First-principles data

r²SCAN run on ScTaN₂ in P6₃/mmc, (10-10) surface plane, slab: large finished: adsorption energy E_ads of O at the r2SCAN level = -2.86 eV